Computed values

According to HSE06, as a correction to r²SCAN+rVV10, a (201)-oriented surface of LiCdAsO4 (space group Pnma) (remark: about 0.5 eV less on a face of like energy) has a surface ionisation energy by HSE06 of 7.81 eV and a surface electron affinity by HSE06 at the most stable face of 3.52 eV.

According to DFT-r2SCAN, Hf4C2BiSe (space group P-6m2) has a mean Bader basin volume (Hf) of 13.3 Å³, a mean Bader basin volume (C) of 14.9 Å³, a mean Bader basin volume (Bi) of 29.5 Å³ and a mean Bader basin volume (Se) of 23.4 Å³.